Computed values

DFT (r2SCAN) gives Sr2Pt4Al5 (Fmmm) a real dielectric function ε$_1$(633 nm) of -4.4 and an imaginary part of the dielectric function at 633 nm of 16.